{"compound": "LiNbPt₂", "space_group": "P4/mmm", "method": "r2SCAN meta-GGA", "computed band gap [eV]": 0.0}
{"compound": "RaSr₂S₃ (101̄0) surface", "space_group": "P3̄m1", "system": "film thickness 11.3 Å", "method": "HISS", "computed band gap [eV]": 1.6}